* W4Se3S3Te2 (space group P1, triclinic): rVV10 (remark: doubtful: it relaxed to a cell whose proportions differ from the given one's by over 8%) hole eff. mass (directional harmonic avg.) 0.915 m0, Hill shear modulus 31.28 GPa, VRH Young's modulus 77.79 GPa, maximum zone-centre vibrational frequency of the computational cell 371.8 1/cm, alloy formation enthalpy from the Cm parent compounds W2S3Te and W2Se3Te 10.09 meV atom⁻¹, Poisson's ratio (Hill) 0.244
* TiSiC2 (space group P-4m2, tetragonal): PET-MAD-S 1.6 (machine-learned potential) lowest zone-centre optic mode frequency (negative when imaginary) 294.2 1/cm
* cadmium pyrovanadate (Cd2V2O7) (space group C2/m, monoclinic): r2SCAN EFG Vzz (Cd) 5.87 ×10²¹ V/m², electric field gradient asymmetry η at the cadmium nucleus 0.45, EFG Vzz (V) 5.24 ×10²¹ V/m², electric field gradient asymmetry η at the vanadium nucleus 0.35, abs(CQ) for V 6.59 MHz, highest V NQR frequency 1.39 MHz
* CaLaAuCu (space group F-43m, cubic): PBEsol (remark: without LO-TO splitting) highest phonon wavenumber at q = 0 (without LO–TO splitting) 177 1/cm